Simulation summary

Formula  Space group  Functional  Average distance d_avg from N to the 6 nearest atoms [angstrom]  Average distance d_avg from C to the 6 nearest atoms [angstrom]
Y2ZrC2N  C2/m, no. 12  r2SCAN  2.424  2.464